First-principles data

formula, space group, functional, result
Ag₂CuBrCl₃, R3̄m, r2SCAN meta-GGA, energy above hull (E_hull) 48 meV per atom; cohesive energy 2.71 eV per atom; total DOS at the Fermi energy 0.63 per eV per atom; γ_band 10.36 mJ/(mol K²); density 4.82 g/cm³
HfZn3Ga3, R-3m, r2SCAN meta-GGA, energy above hull (E_hull) 47 meV per atom; cohesive energy 2.95 eV per atom; total DOS at the Fermi energy 0.27 per eV per atom; γ_band 4.48 mJ/(mol K²); density 7.82 g/cm³; formation energy per atom including spin-orbit coupling -0.193 eV per atom
Ba₅Al₄Bi₅, P4nc, r²SCAN+rVV10, energy above hull (E_hull) 56 meV per atom; cohesive energy 3.54 eV per atom; total DOS at the Fermi energy 0.55 per eV per atom; γ_band 18.1 mJ/(mol K²); density 6.32 g/cm³; formation energy per atom including spin-orbit coupling -0.765 eV per atom
Sc₅Co₄Ni, P4/mmm, r2SCAN meta-GGA, energy above hull (E_hull) 4 meV per atom; cohesive energy 4.71 eV per atom; total DOS at the Fermi energy 0.37 per eV per atom; γ_band 8.7 mJ/(mol K²); density 5.56 g/cm³
Zr₂TiNi₂, P4/mbm, r2SCAN meta-GGA, energy above hull (E_hull) 78 meV per atom; cohesive energy 5.37 eV per atom; total DOS at the Fermi energy 1.02 per eV per atom; γ_band 12.05 mJ/(mol K²); density 6.91 g/cm³
ZrCu₂Si₂, I4/mmm, r2SCAN meta-GGA, energy above hull (E_hull) 0.0 meV per atom; cohesive energy 5.06 eV per atom; total DOS at the Fermi energy 0.20 per eV per atom; γ_band 2.35 mJ/(mol K²); density 6.40 g/cm³
Zr₆ZnGa₅, Immm, r2SCAN meta-GGA, energy above hull (E_hull) 125 meV per atom; cohesive energy 4.68 eV per atom; total DOS at the Fermi energy 0.65 per eV per atom; γ_band 18.4 mJ/(mol K²); density 7.16 g/cm³
RuPt3, P4/nmm, r2SCAN meta-GGA, energy above hull (E_hull) 2 meV per atom; cohesive energy 5.85 eV per atom; total DOS at the Fermi energy 1.33 per eV per atom; γ_band 12.56 mJ/(mol K²); density 19.2 g/cm³; formation energy per atom including spin-orbit coupling -0.013 eV per atom
Mg6IrPt2, P-3m1, r2SCAN meta-GGA, energy above hull (E_hull) 82 meV per atom; cohesive energy 3.73 eV per atom; total DOS at the Fermi energy 0.33 per eV per atom; γ_band 7.02 mJ/(mol K²); density 8.01 g/cm³; formation energy per atom including spin-orbit coupling -0.509 eV per atom
ZrPt5As, P4/mmm, r2SCAN meta-GGA, energy above hull (E_hull) 29 meV per atom; cohesive energy 6.04 eV per atom; total DOS at the Fermi energy 0.36 per eV per atom; γ_band 5.95 mJ/(mol K²); density 16.28 g/cm³; formation energy per atom including spin-orbit coupling -0.711 eV per atom
SrNi₂B₂N, I4/mmm, r2SCAN meta-GGA, energy above hull (E_hull) 100 meV per atom; cohesive energy 5.33 eV per atom; total DOS at the Fermi energy 0.53 per eV per atom; γ_band 7.50 mJ/(mol K²); density 5.94 g/cm³
La2InTe, Cmcm, r²SCAN+rVV10, energy above hull (E_hull) 9 meV per atom; cohesive energy 4.65 eV per atom; total DOS at the Fermi energy 0.60 per eV per atom; γ_band 5.68 mJ/(mol K²); density 6.48 g/cm³; formation energy per atom including spin-orbit coupling -1.250 eV per atom